LiCuFeF6 in P42nm
functional: DFT (PBE)
magnetic moment per atom: 0.44 μB/atom

K₃ICl₄ in P3̄m1, No. 164
functional: DFT (PBE)
magnetic moment per atom: 0.00 μB/atom

AgBiP₂S₆ in P2₁, No. 4
functional: DFT (r2SCAN)
magnetic moment per atom: 0.00 μB/atom

AcSbTe in P4/nmm
functional: DFT (r2SCAN)
magnetic moment per atom: 0.00 μB/atom

PdBrCl in P1̄, No. 2
functional: DFT (r2SCAN)
magnetic moment per atom: 0.00 μB/atom

RuFeCoSi in F4̄3m, No. 216, (110) slab, film 8.0 angstroms in thickness
functional: DFT (LDA)
magnetic moment per atom: 0.99 μB/atom

szomolnokite (FeSO4·H2O) in C2/c
functional: DFT (r2SCAN)
magnetic moment per atom: 0.00 μB/atom

calcium monocarbide (CaC) in Immm, No. 71
functional: DFT (r2SCAN)
magnetic moment per atom: 0.00 μB/atom

BaPd₃Tl₂ in P6mm, No. 183
functional: DFT (r2SCAN)
magnetic moment per atom: 0.00 μB/atom

DyRhP in P6̄m2, No. 187
functional: DFT (r2SCAN)
remark: 4f moments left out
magnetic moment per atom: 0.00 μB/atom

tetragonal double perovskite Cs₂AgAuCl₆
functional: DFT (PBE)
magnetic moment per atom: 0.00 μB/atom

Sc4Os7Ge6 in Im-3m
functional: DFT (r2SCAN)
magnetic moment per atom: 0.07 μB/atom

YCr4Al8 in I4/mmm
functional: DFT (PBE)
magnetic moment per atom: 0.00 μB/atom

ThPtSb in P4/nmm, No. 129
functional: DFT (PBE)
magnetic moment per atom: 0.00 μB/atom

ScTi₃Be₂Si₄ in Cm, No. 8
functional: DFT (PBEsol)
magnetic moment per atom: 0.00 μB/atom

Cu(NO3)2 in C2/c
functional: DFT (PBEsol)
magnetic moment per atom: 0.00 μB/atom

ZrGe₂N₄ in P3̄m1, No. 164
functional: r2SCAN+rVV10
magnetic moment per atom: 0.00 μB/atom

MnP-type rhodium monosilicide
functional: r2SCAN+rVV10
magnetic moment per atom: 0.00 μB/atom

silver metaantimonate (AgSbO₃) in C2/m, No. 12
functional: DFT (r2SCAN)
magnetic moment per atom: 0.00 μB/atom

ScThS₃ in Cmcm, No. 63
functional: DFT (r2SCAN)
magnetic moment per atom: 0.00 μB/atom

BaLuO₂Cl in Cmcm, No. 63
functional: hybrid DFT (HSE06)
magnetic moment per atom: 0.00 μB/atom

double perovskite Ba₂ErSbO₆
functional: DFT (r2SCAN)
remark: 4f moments left out
magnetic moment per atom: 0.00 μB/atom

La2ZnTiO6 in R-3
functional: DFT (r2SCAN)
magnetic moment per atom: 0.00 μB/atom

LuPS in Pnma, No. 62
functional: DFT (r2SCAN)
magnetic moment per atom: 0.00 μB/atom